{"formula": "ZrSe2(0001) on an Ag2SeO4(001) substrate", "xc": "r2SCAN+rVV10", "separation work [J/m^2]": 0.31, "minimum distance across the interface d_min [angstrom]": 2.90, "interfacial dipole shift [eV]": -0.59}
{"formula": "LaYAl", "sg": "P-6m2, #187", "xc": "r2SCAN meta-GGA", "n(Al 3p) per atom summed over filled states": 2.4, "band center ε_3p − EF of occupied Al states [eV]": -1.26}
{"formula": "KAuH3", "sg": "I4/mmm, #139", "case": "Zn at the Au position (ZnAu) (4-fold site), 1 of 8 replaced", "xc": "HSE06 hybrid DFT", "remark": "doubtful", "calculated maximum gap around the Fermi energy [eV]": 1.276, "net magnetic moment of the simulation cell (spin only) [Bohr magnetons]": 0.000, "max. atomic spin moment ms [Bohr magnetons]": 0.000}
{"formula": "ZrVO4", "sg": "I4_1md, #109", "xc": "r2SCAN+U and HSE06", "remark": "has imaginary modes", "electronic contribution to the dielectric constant": 5.73, "refractive index": 2.39, "birefringence Δn": 0.148, "sub-gap reflectivity R": 0.169, "electronic contribution to the polarizability [Å³ per formula unit]": 9.95, "highest polar longitudinal optical phonon frequency [1/cm]": 795}
{"formula": "LaAu4In", "sg": "F-43m, #216", "case": "in the unit cell of LaCu4In", "xc": "r2SCAN meta-GGA", "lowest zone-center optical phonon frequency (negative if imaginary) [1/cm]": -49.09}
{"formula": "Sc3AlSi2", "sg": "Immm, #71", "xc": "r2SCAN meta-GGA", "bulk elastic modulus [GPa]": 97}
{"formula": "Hf6PdSn2", "sg": "P-62m, #189", "xc": "r2SCAN meta-GGA", "imaginary part of the dielectric constant due to interband transitions at 3 eV": 12, "imaginary part of the dielectric constant due to interband transitions at 5 eV": 9.5}
{"formula": "La2MnAgC", "sg": "P4/mmm, #123", "xc": "r2SCAN meta-GGA", "n(La 5d) per atom summed over filled states": 2.2, "band center ε_5d − EF of occupied La states [eV]": -1.97, "n(La 4f) per atom summed over filled states": 0.2, "band center ε_4f − EF of occupied La states [eV]": -1.74, "n(Mn 3d) per atom summed over filled states": 5.5, "band center ε_3d − EF of occupied Mn states [eV]": -2.78}
{"formula": "Cs5Am2S4AtCl8", "sg": "Immm, #71", "xc": "r2SCAN+rVV10", "Vzz(S) [×10²¹ V/m²]": 18.3, "asymmetry parameter of the electric field gradient at S": 0.09, "magnitude of CQ(S) [MHz]": 30.7, "highest S NQR frequency [MHz]": 15.3, "Vzz(At) [×10²¹ V/m²]": 6.62, "asymmetry parameter of the electric field gradient at At": 0.90}
{"formula": "SrIrZnSn", "sg": "R3m, #160", "xc": "MACE-MPA-0 (machine-learned potential)", "average volume per atom [Å³/atom]": 24.8}
{"formula": "interface of In0.6875Al0.3125As0.75P0.25 with Ga0.4375In0.5625As, (001) orientation, at the in-plane lattice constant of InP", "xc": "HSE06 with spin–orbit coupling", "CBO (Ga0.4375In0.5625As − In0.6875Al0.3125As0.75P0.25) [eV]": -0.394, "VBO (In0.6875Al0.3125As0.75P0.25 − Ga0.4375In0.5625As) [eV]": -0.241, "calculated band gap of In0.6875Al0.3125As0.75P0.25 [eV]": 1.236, "calculated band gap of Ga0.4375In0.5625As [eV]": 0.601}
{"formula": "LiGaUCl6", "sg": "P-31c, #163", "xc": "r2SCAN+U", "dNN(Li–Cl) [angstrom]": 2.60, "dNN(U–Cl) [angstrom]": 2.64, "dNN(Ga–Cl) [angstrom]": 3.01}